First-principles data

Compound; Theory; Shortest distance across [Å]
SiO2(101) [P41212]/rhombohedral ZnPtF6(01-12); r2SCAN+rVV10; 1.57